DFT results

crystal, space group, functional, result, measured
Ba₃Ru₂O₇, "Cmmm, orthorhombic", r²SCAN+rVV10, energy above the convex hull 65 meV/atom; cohesion energy 5.54 eV atom⁻¹; D(EF) 0.17 per eV per atom; band-structure Sommerfeld coefficient γ_band 4.8 mJ/(mol K²); ρ 7.02 g cm⁻³, -
tetragonal GdSi₂, -, r²SCAN, energy above the convex hull 41 meV/atom; cohesion energy 5.03 eV atom⁻¹; D(EF) 0.46 per eV per atom; band-structure Sommerfeld coefficient γ_band 3.27 mJ/(mol K²); ρ 6.08 g cm⁻³, density = 6.19 g/cm³ (tetragonal)
Sr₃Zn₂Al₄, "C2/m, monoclinic", r²SCAN, energy above the convex hull 52 meV/atom; cohesion energy 2.77 eV atom⁻¹; D(EF) 0.36 per eV per atom; band-structure Sommerfeld coefficient γ_band 7.65 mJ/(mol K²); ρ 3.59 g cm⁻³, -
Sc3Au4Ge2Si2, Immm, r²SCAN, energy above the convex hull 80 meV/atom; cohesion energy 4.49 eV atom⁻¹; D(EF) 0.21 per eV per atom; band-structure Sommerfeld coefficient γ_band 5.5 mJ/(mol K²); ρ 9.48 g cm⁻³; E_form (SOC) -0.619 eV atom⁻¹, -
Cu4Au5Al, P4/mmm, r²SCAN, energy above the convex hull 20 meV/atom; cohesion energy 3.75 eV atom⁻¹; D(EF) 0.28 per eV per atom; band-structure Sommerfeld coefficient γ_band 6.6 mJ/(mol K²); ρ 14.23 g cm⁻³; E_form (SOC) -0.133 eV atom⁻¹, -
LaRhCu, "Imma, orthorhombic", r²SCAN, energy above the convex hull 60 meV/atom; cohesion energy 4.92 eV atom⁻¹; D(EF) 0.40 per eV per atom; band-structure Sommerfeld coefficient γ_band 2.79 mJ/(mol K²); ρ 9.23 g cm⁻³, -
BaIrSb₂, "R-3m, rhombohedral", r²SCAN+rVV10, energy above the convex hull 90 meV/atom; cohesion energy 4.55 eV atom⁻¹; D(EF) 0.33 per eV per atom; band-structure Sommerfeld coefficient γ_band 3.12 mJ/(mol K²); ρ 8.83 g cm⁻³; E_form (SOC) -0.688 eV atom⁻¹, -
Ni₁₅InAl₄, "P4/mmm, tetragonal", r²SCAN, energy above the convex hull 19 meV/atom; cohesion energy 4.67 eV atom⁻¹; D(EF) 0.54 per eV per atom; band-structure Sommerfeld coefficient γ_band 25.6 mJ/(mol K²); ρ 8.11 g cm⁻³, -
Ti3NbIn2N2, P3m1, r²SCAN, energy above the convex hull 36 meV/atom; cohesion energy 5.45 eV atom⁻¹; D(EF) 0.54 per eV per atom; band-structure Sommerfeld coefficient γ_band 10.16 mJ/(mol K²); ρ 7.04 g cm⁻³, -
Mg₈RuCu₂, "Immm, orthorhombic", r²SCAN, energy above the convex hull 71 meV/atom; cohesion energy 2.54 eV atom⁻¹; D(EF) 0.35 per eV per atom; band-structure Sommerfeld coefficient γ_band 9.1 mJ/(mol K²); ρ 3.54 g cm⁻³, -
B2 TbZn, -, r²SCAN, energy above the convex hull 0.0 meV/atom; D(EF) 0.98 per eV per atom; band-structure Sommerfeld coefficient γ_band 4.62 mJ/(mol K²); ρ 8.25 g cm⁻³; total magnetic moment without the 4f contribution 0.26 μB per formula unit, -
LaEu₃Si₄, "Pmm2, orthorhombic", r²SCAN, energy above the convex hull 0.0 meV/atom; cohesion energy 4.36 eV atom⁻¹; D(EF) 0.59 per eV per atom; band-structure Sommerfeld coefficient γ_band 11.04 mJ/(mol K²); ρ 5.83 g cm⁻³, -